First-principles data

- SrFeIrO6 (space group P312), start: r²SCAN: G0W0 from r²SCAN CBM spin splitting (G0W0, r²SCAN starting point) 0.00 eV, valence band edge spin splitting (G0W0 on r2SCAN) 0.00 eV